DFT results

triclinic Na3Ga(PO4)2 (P-1) | r²SCAN | mean electron effective mass 0.53 electron masses